compound  space group  case  theory  remark  result
InAlPSb  R3m  uniaxial [11̄00] strain of +2.4%  MACE-MPA-0 (machine-learned potential)  -  lowest optical-branch frequency at the BZ center (negative for an imaginary mode) 32.06 1/cm
lithium silicide LiSi  I4₁/a  -  r²SCAN with spin–orbit coupling  The undoped crystal's own electrons and holes change the coefficient by 10 μV/K or more up to 10¹⁹ per cm³ at 300 K, up to 10²⁰ at 600 K and up to 10²⁰ at 900 K, and the second set's often at heavier doping and lower temperature too. Those values, of which some even have their sign reversed, hang on the gap, and on giving electrons and holes the same relaxation time. r2SCAN usually makes a gap too narrow. HSE06 gives these bands a gap of 0.23 eV  intrinsic charge-carrier density (ni, 300 K) 4.1e+18 cm^-3; intrinsic charge-carrier density (ni, 600 K) 2.3e+19 cm^-3; intrinsic charge-carrier density (ni, 900 K) 6.4e+19 cm^-3
HfTaPt6  P63/mmc  -  r²SCAN  -  Fermi velocity (RMS average) 2.99 10⁵ m/s; plasma frequency along the a axis 2.63 eV; plasma frequency along the b axis 2.63 eV; plasma frequency along the c axis 1.99 eV
potassium cadmium manganese bromide KCdMnBr₅  C2/c  -  r²SCAN+U+rVV10 shifted to the HSE06 gap  -  n∞ 1.83; electronic contribution to the dielectric constant 3.36; n at 589 nm 1.88; optical birefringence (λ → ∞) 0.040; birefringence value (Δn) at λ = 589 nm 0.046; Abbe number (νd) 24
NaLi₃Ti₄Ir₄Sn₄  P4̄3m  -  GGA-PBEsol  -  cell volume per atom 15.5 Å3/atom
lanthanum gallium nitride La₂GaN₃  C2/c  Zr substitutional on La (Zr_La), 8f site at (0.24, 0.21, 0.85)  DD-RSH-CAM  further charges may be stable  (1+/0) charge transition level above the VBM 2.55 eV; (1+/0) charge transition level below the CBM 0.17 eV
monoclinic HfO₂  -  Si–vacancy complex (Si_Hf–V_O)  r²SCAN  -  (2+/0) charge transition level above the VBM 3.25 eV; (0/1−) charge transition level above the VBM 3.70 eV; (1−/2−) charge transition level above the VBM 4.45 eV
BaCa₁₀Mg₂ intermetallic  Fmmm  -  r²SCAN  -  Bader partial charge averaged over Ba sites 1.02 e; Bader partial charge averaged over Mg sites -2.05 e